Computed values

crystal; space group; method; result
Cs2SnPbBr6; P4/mmm; DFT (r2SCAN); cell volume V (Z = 1) 407.3 Å³
TiNbGe4; No. 22; DFT (r2SCAN); "conventional cell volume 383.8 Å³; number of formula units Z 4; volume per atom 15.99 Å³"
V2(BO3)(CO3); No. 155; DFT (r2SCAN); "unit cell volume (hexagonal axes) 280.2 Å³; number of formula units Z 3"
NiAs-type CrSb; -; DFT (r2SCAN); "volume of the conventional unit cell (4 atoms) 84.55 Å³; volume per atom 21.14 Å³"